DFT results

compound, space group, theory, result
PbIF, P4/nmm, r2SCAN+rVV10, effective hole mass parallel to the ab plane 0.94 m0; c-axis hole effective mass 0.84 m0
Cs2LiMoCl6, R-3m, r2SCAN+U+rVV10, effective hole mass parallel to the ab plane 7.8 m0; c-axis hole effective mass 6.2 m0
rhombohedral Bi2TeI, R-3m, r2SCAN+rVV10, effective hole mass parallel to the ab plane 0.48 m0; c-axis hole effective mass 3.2 m0
orthorhombic TiIBr2, Amm2, r2SCAN+U+rVV10, "a-axis hole mass mh,a 1.3 m0; c-axis hole effective mass 13 m0; hole effective mass along the b axis 26 m0"
tetragonal CsMg4BiSb2, P4/mmm, r2SCAN+rVV10, effective hole mass parallel to the ab plane 1.4 m0; c-axis hole effective mass 0.52 m0
tetragonal BaHfOS2, P4/mmm, r²SCAN, effective hole mass parallel to the ab plane 1.0 m0; c-axis hole effective mass 2.3 m0
orthorhombic AgCr(SeO3)2, Pna21, r2SCAN+U, c-axis hole effective mass 2.7 m0; hole effective mass along the b axis 3.2 m0
C4H4N4O, P21/c, r2SCAN+rVV10, hole effective mass along the b axis 8.1 m0; hole mass 3° off the a-axis 16 m0
orthorhombic NbN2F5, Imm2, r2SCAN+rVV10, "hole effective mass along the b axis 19 m0; a-axis hole mass mh,a 23 m0"
monoclinic MgSn5Te6, C2/m, r2SCAN+rVV10, hole effective mass at 8 degrees from the direction perpendicular to the ab plane 0.064 m0; hole effective mass along the b axis 0.10 m0; hole mass 8° off the a-axis 0.22 m0
Sr3YCr2O8, P1, r2SCAN+U, effective mass of holes in the [1−10] direction 1.3 m0; effective mass of holes in the [110] direction 31 m0
triclinic TlPdH2F8, P-1, r2SCAN+rVV10, hole effective mass at 4° from the normal to the bc plane 4.3 m0; hole effective mass along the b axis 11 m0
triclinic C8H18N2O4, P-1, r2SCAN+rVV10, "a-axis hole mass mh,a 1.9 m0; hole effective mass at 6 degrees from the direction perpendicular to the ab plane 26 m0"
monoclinic Rb2DyTmSe4, P2/m, r2SCAN+rVV10, "a-axis hole mass mh,a 0.50 m0; hole effective mass along the b axis 0.50 m0; hole effective mass perpendicular to the ab plane 3.5 m0"
triclinic C28H14F10N4, P-1, r2SCAN+rVV10, effective hole mass along a direction 15 degrees from the crystallographic b axis 10 m0; hole effective mass at 16° from the normal to the bc plane 23 m0
tetragonal RbPdAsS4, I4/mcm, r2SCAN+rVV10, effective hole mass parallel to the ab plane 4.2 m0; c-axis hole effective mass 1.4 m0